DFT results

1. C6H6AgBF4N4 (space group #7), CB electrons: r²SCAN + SOC 600 K Seebeck coefficient when doped to 1e+18 carriers per cubic centimeter -737 μV/K, 600 K Seebeck coefficient when doped to 1e+19 carriers per cubic centimeter -539 μV/K, 600 K Seebeck coefficient when doped to 1e+20 carriers per cubic centimeter -340 μV/K, 600 K Seebeck coefficient when doped to 1e+21 carriers per cubic centimeter -144 μV/K
2. Ag2ZnSiTe4 (space group #121), CB electrons: r²SCAN + SOC (remark: The undoped crystal's own electrons and holes change the coefficient by 10 μV/K or more up to 10¹⁸ per cm³ at 600 K and up to 10¹⁹ at 900 K, and the second set's often at heavier doping and lower temperature too. Those values hang on the gap, and on giving electrons and holes the same relaxation time. r2SCAN usually makes a gap too narrow. HSE06 gives these bands a gap of 0.75 eV) 600 K Seebeck coefficient when doped to 1e+18 carriers per cubic centimeter -345 μV/K, 600 K Seebeck coefficient when doped to 1e+19 carriers per cubic centimeter -236 μV/K, 600 K Seebeck coefficient when doped to 1e+20 carriers per cubic centimeter -121 μV/K
3. CdC10N2H8I2 (space group #65), CB electrons: HSE06 + SOC 600 K Seebeck coefficient when doped to 1e+18 carriers per cubic centimeter -716 μV/K, 600 K Seebeck coefficient when doped to 1e+19 carriers per cubic centimeter -518 μV/K, 600 K Seebeck coefficient when doped to 1e+20 carriers per cubic centimeter -320 μV/K, 600 K Seebeck coefficient when doped to 1e+21 carriers per cubic centimeter -120 μV/K
4. Cu2WO4 (space group #2), CB electrons: HSE06 + SOC (remark: The electrons are so heavy that they may hop rather than move in bands, which the calculation assumes) 600 K Seebeck coefficient when doped to 1e+18 carriers per cubic centimeter -763 μV/K, 600 K Seebeck coefficient when doped to 1e+19 carriers per cubic centimeter -565 μV/K, 600 K Seebeck coefficient when doped to 1e+20 carriers per cubic centimeter -367 μV/K, 600 K Seebeck coefficient when doped to 1e+21 carriers per cubic centimeter -170 μV/K
5. Sr3P4 (space group #43), free holes: HSE06 + SOC 600 K Seebeck coefficient when doped to 1e+18 carriers per cubic centimeter 737 μV/K, 600 K Seebeck coefficient when doped to 1e+19 carriers per cubic centimeter 539 μV/K, 600 K Seebeck coefficient when doped to 1e+20 carriers per cubic centimeter 340 μV/K, 600 K Seebeck coefficient when doped to 1e+21 carriers per cubic centimeter 142 μV/K
6. Ca2GeSiN4 (space group #82), free holes: r²SCAN + SOC 600 K Seebeck coefficient when doped to 1e+18 carriers per cubic centimeter 816 μV/K, 600 K Seebeck coefficient when doped to 1e+19 carriers per cubic centimeter 618 μV/K, 600 K Seebeck coefficient when doped to 1e+20 carriers per cubic centimeter 420 μV/K, 600 K Seebeck coefficient when doped to 1e+21 carriers per cubic centimeter 228 μV/K
7. Pt3Sb (space group #139), CB electrons: r²SCAN + SOC (remark: The undoped crystal's own electrons and holes change the coefficient by 10 μV/K or more up to 10²¹ per cm³ at 300 K, up to 10²¹ at 600 K and up to 10²¹ at 900 K, and the second set's often at heavier doping and lower temperature too. Those values hang on the overlap, and on giving electrons and holes the same relaxation time. HSE06 gives these bands no gap) 600 K Seebeck coefficient when doped to 1e+18 carriers per cubic centimeter -8 μV/K, 600 K Seebeck coefficient when doped to 1e+19 carriers per cubic centimeter -8 μV/K, 600 K Seebeck coefficient when doped to 1e+20 carriers per cubic centimeter -8 μV/K, 600 K Seebeck coefficient when doped to 1e+21 carriers per cubic centimeter -9 μV/K
8. zinc-blende gallium arsenide (space group #216), free holes: HSE06 + SOC 600 K Seebeck coefficient when doped to 1e+18 carriers per cubic centimeter 542 μV/K, 600 K Seebeck coefficient when doped to 1e+19 carriers per cubic centimeter 347 μV/K, 600 K Seebeck coefficient when doped to 1e+20 carriers per cubic centimeter 174 μV/K, 600 K Seebeck coefficient when doped to 1e+21 carriers per cubic centimeter 71 μV/K
9. ScOCl (space group Pmmn), holes: r²SCAN + SOC 600 K Seebeck coefficient when doped to 1e+18 carriers per cubic centimeter 808 μV/K, 600 K Seebeck coefficient when doped to 1e+19 carriers per cubic centimeter 610 μV/K, 600 K Seebeck coefficient when doped to 1e+20 carriers per cubic centimeter 412 μV/K, 600 K Seebeck coefficient when doped to 1e+21 carriers per cubic centimeter 224 μV/K
10. YSiTe3 (space group #162), CB electrons: r²SCAN + SOC (remark: The undoped crystal's own electrons and holes change the coefficient by 10 μV/K or more up to 10¹⁸ per cm³ at 900 K, and the second set's often at heavier doping and lower temperature too. Those values hang on the gap, and on giving electrons and holes the same relaxation time. r2SCAN usually makes a gap too narrow. HSE06 gives these bands a gap of 1.21 eV) 600 K Seebeck coefficient when doped to 1e+18 carriers per cubic centimeter -598 μV/K, 600 K Seebeck coefficient when doped to 1e+19 carriers per cubic centimeter -401 μV/K, 600 K Seebeck coefficient when doped to 1e+20 carriers per cubic centimeter -213 μV/K, 600 K Seebeck coefficient when doped to 1e+21 carriers per cubic centimeter -63 μV/K
11. YBi(PO4)2 (space group #119), free holes: HSE06 + SOC 600 K Seebeck coefficient when doped to 1e+18 carriers per cubic centimeter 676 μV/K, 600 K Seebeck coefficient when doped to 1e+19 carriers per cubic centimeter 478 μV/K, 600 K Seebeck coefficient when doped to 1e+20 carriers per cubic centimeter 282 μV/K, 600 K Seebeck coefficient when doped to 1e+21 carriers per cubic centimeter 102 μV/K
12. Ca4SiN4 (space group #14), CB electrons: HSE06 + SOC 600 K Seebeck coefficient when doped to 1e+18 carriers per cubic centimeter -500 μV/K, 600 K Seebeck coefficient when doped to 1e+19 carriers per cubic centimeter -305 μV/K, 600 K Seebeck coefficient when doped to 1e+20 carriers per cubic centimeter -132 μV/K
13. CsBePO4 (cesium beryllium phosphate) (space group #62), free holes: HSE06 + SOC 600 K Seebeck coefficient when doped to 1e+18 carriers per cubic centimeter 711 μV/K, 600 K Seebeck coefficient when doped to 1e+19 carriers per cubic centimeter 513 μV/K, 600 K Seebeck coefficient when doped to 1e+20 carriers per cubic centimeter 314 μV/K, 600 K Seebeck coefficient when doped to 1e+21 carriers per cubic centimeter 122 μV/K
14. ErHCl (space group #166), free holes: HSE 600 K Seebeck coefficient when doped to 1e+18 carriers per cubic centimeter -30 μV/K, 600 K Seebeck coefficient when doped to 1e+19 carriers per cubic centimeter -30 μV/K, 600 K Seebeck coefficient when doped to 1e+20 carriers per cubic centimeter -27 μV/K, 600 K Seebeck coefficient when doped to 1e+21 carriers per cubic centimeter 12 μV/K
15. cubic perovskite cesium tin chloride, CB electrons: HSE06 + SOC 600 K Seebeck coefficient when doped to 1e+18 carriers per cubic centimeter -391 μV/K, 600 K Seebeck coefficient when doped to 1e+19 carriers per cubic centimeter -213 μV/K, 600 K Seebeck coefficient when doped to 1e+20 carriers per cubic centimeter -101 μV/K
16. ordered ZnSe0.5S0.5 (space group #160), free holes: HSE06 + SOC 600 K Seebeck coefficient when doped to 1e+18 carriers per cubic centimeter 559 μV/K, 600 K Seebeck coefficient when doped to 1e+19 carriers per cubic centimeter 364 μV/K, 600 K Seebeck coefficient when doped to 1e+20 carriers per cubic centimeter 195 μV/K, 600 K Seebeck coefficient when doped to 1e+21 carriers per cubic centimeter 83 μV/K